1. In2AlSb3 (indium aluminum antimonide) [I-4m2, No. 119]: r2SCAN unit cell volume 398.3 Å³, number of atoms in the cell 12, volume per atom 33.19 Å³
2. Mg2CdS3 (magnesium cadmium sulfide) [Cc, No. 9]: HSE06 unit cell volume (24 atoms) 565.5 Å³
3. tetrafluorosilane [I-43m, No. 217]: PET-MAD-S 1.6+D3(BJ) (machine-learned potential) unit cell volume (Z = 2) 150.7 Å³, volume per atom 15.07 Å³
4. Rb4Ti2NH2OF15 [P1, No. 1]: r2SCAN unit cell volume 375.8 Å³, number of formula units Z 1, volume per atom 15.03 Å³
5. Mg2Sc7InTiTe14Se2 [R3m, No. 160]: r2SCAN+rVV10 unit cell volume (hexagonal axes, Z = 3) 2502 Å³, volume per atom 30.89 Å³
6. rutile stannic oxide [P42/mnm, No. 136]: r2SCAN unit cell volume (Z = 2) 72.54 Å³
7. 3R-niobium diselenide: r2SCAN+rVV10 unit cell volume (hexagonal axes) 202.0 Å³, number of formula units Z 3
8. Ce-Al compound CeAl [Cmcm, No. 63]: SevenNet-l3i5 (machine-learned potential) unit cell volume 191.7 Å³, number of formula units Z 4
9. BaCoF4 (barium cobalt fluoride) [Cmc21, No. 36]: r2SCAN+D3 unit cell volume (Z = 4) 351.6 Å³
10. defect chalcopyrite mercury thiogallate [I-4, No. 82]: PBEsol unit cell volume 310.8 Å³, number of atoms in the cell 14, volume per atom 22.20 Å³
11. ordered W0.5Mo0.5Rh [P4/mmm, No. 123]: SCAN unit cell volume 57.16 Å³, number of atoms in the cell 4, volume per atom 14.29 Å³
12. SnSSe [P63mc, No. 186]: PBE+D3(BJ) unit cell volume 145.1 Å³, number of atoms in the cell 6
13. PtGeS [Pca21]: r2SCAN+rVV10 unit cell volume (12 atoms) 203.3 Å³
14. ordered Sn0.4Si0.6 [R-3m, No. 166]: LDA unit cell volume (hexagonal axes, 30 atoms) 736.2 Å³, volume per atom 24.54 Å³
15. KRb3Sr4As4 (potassium rubidium strontium arsenide) [I4mm, No. 107]: r2SCAN unit cell volume 942.8 Å³, number of formula units Z 2
16. Zr5Al3B (zirconium aluminum boride) [P63/mcm, No. 193]: r2SCAN unit cell volume (18 atoms) 340.6 Å³, volume per atom 18.92 Å³
17. Sb2Te2Se [Immm, No. 71]: MACE-MPA-0 (machine-learned potential) unit cell volume (Z = 2) 323.3 Å³
18. Ti-Pd-Bi compound Ti6PdBi [Pm-3, No. 200]: r2SCAN unit cell volume (8 atoms) 138.1 Å³, volume per atom 17.26 Å³
19. Sn2CdZnO4 (tin cadmium zinc oxide) [P4/mmm, No. 123]: MACE-MPA-0 (machine-learned potential) unit cell volume 117.6 Å³, number of formula units Z 1
20. Zn3Hg3Se4Te2 [Cm, No. 8]: Stillinger-Weber (force field) unit cell volume (Z = 2) 651.8 Å³, volume per atom 27.16 Å³
21. yttrium tritelluride [Cmcm, No. 63]: SCAN unit cell volume 487.0 Å³, number of formula units Z 4
22. Sr-In-Sn compound Sr2InSn6 [Immm, No. 71]: r2SCAN unit cell volume (Z = 2) 566.5 Å³
23. AgSbSe3 [Cmcm]: PET-OMat-S (machine-learned potential) unit cell volume (20 atoms) 510.7 Å³
24. Cs2SrSnCl6 (cesium strontium tin chloride) [Fm-3m, No. 225]: PBEsol unit cell volume 1387 Å³, number of formula units Z 4
25. CsSrBr3 [Cmcm]: optB86b-vdW unit cell volume (20 atoms) 760.6 Å³
26. Y7B3 (yttrium boride) [R-3m, No. 166]: r2SCAN unit cell volume (hexagonal axes) 801.6 Å³, number of formula units Z 3
27. DyCo4P2 (dysprosium cobalt phosphide) [P42/mnm, No. 136]: PBE unit cell volume 176.4 Å³, number of formula units Z 2
28. KYS2 (potassium yttrium sulfide) [P-3m1, No. 164]: r2SCAN unit cell volume (4 atoms) 105.1 Å³
29. BaSnF4 [Amm2]: r2SCAN unit cell volume (12 atoms) 229.2 Å³, volume per atom 19.10 Å³
30. In4Se3S [P1, No. 1]: r2SCAN+D3(BJ) unit cell volume 209.1 Å³, number of formula units Z 1, volume per atom 26.14 Å³
31. BeCuInSe3 [Cm]: r2SCAN unit cell volume 262.6 Å³, number of formula units Z 2
32. LaGeSi [I-4m2]: MACE-MPA-0 (machine-learned potential) unit cell volume (12 atoms) 275.5 Å³